Formula  Symmetry  Functional  Remark  Result
Al4B2Hf3  R32  HSE06 hybrid DFT  -  D(E) averaged from about 0.4 eV below to about 0.4 eV above E_F 0.110 states/eV per atom
Cl6K2LiMo  R-3m  r2SCAN+U+rVV10 shifted to the HSE06 gap  -  optical absorption edge at 1 μm⁻¹ (direct transitions only) 3.85 eV; computed onset energy in excess of the band gap E_g 0.34 eV; optical absorption edge at 10 μm⁻¹ (direct transitions only) 4.98 eV; α_dir(589 nm) 0.00 per μm; theoretical maximum power conversion efficiency of a 0.5 μm thick solar cell from direct absorption 0.1 %
F6FeO2  P-1  r2SCAN+rVV10  -  V_zz at the Fe nucleus -2.31 ×10²¹ V/m²; V_zz at the O nucleus -16.7 ×10²¹ V/m²; η_Q(O) 0.35; magnitude of the O quadrupole coupling constant 10.4 MHz; position of the highest-frequency peak in the oxygen NQR spectrum 3.03 MHz
BaGaO6Ti2  Cm  r2SCAN meta-GGA  -  ⟨d⟩ from the Ga site to its 6 NNs 2.032 Å
amorphous Ge0.29Sb0.34Te0.37  -  r2SCAN+rVV10  a learned potential made the glass; its conductivities tend to be high  Cahill-Pohl lower limit to the thermal conductivity at 300 K 0.30 W/(m·K); Cahill-Pohl lower limit to the thermal conductivity at high T 0.30 W/(m·K); longitudinal wave velocity 2.58 km/s; transverse sound velocity v_t 1.43 km/s
Mg30MnO32Zn  P4/mmm  HSE06 hybrid DFT  -  largest sphere-integrated Mn moment magnitude 4.21 μ_B
YRh2(110) (Fd-3m) on top of CdTe(110) (F-43m)  -  r2SCAN+rVV10  this method failed a lab check: work of separation  work of separation 1.84 J m⁻²
ordered Sn0.25Ge0.75I2  R-3m  r2SCAN+rVV10  -  average net Bader charge per Sn atom 0.95 e; average net Bader charge per Ge atom 0.75 e; average net Bader charge per I atom -0.40 e
Sn2SiS4  Cm  r2SCAN meta-GGA  -  E_form -0.56 eV/atom
CaSn4Te5  I4/mmm  HSE06+SOC  -  intrinsic σ/τ at 300 K 0.0047 ×10¹⁸ per Ω m s; intrinsic σ/τ at 600 K 0.28 ×10¹⁸ per Ω m s; intrinsic σ/τ at 900 K 1.5 ×10¹⁸ per Ω m s
BiLaO4  C2/c  r2SCAN meta-GGA  -  average frequency weighted by the La partial VDOS 137 cm-1; average frequency weighted by the Bi partial VDOS 146 cm-1; average frequency weighted by the O partial VDOS 379 cm-1
Ba3Bi2  P-3m1  SevenNet-0 (machine-learned potential)  -  softest optical mode frequency at q = 0 (negative if unstable) 35.94 cm-1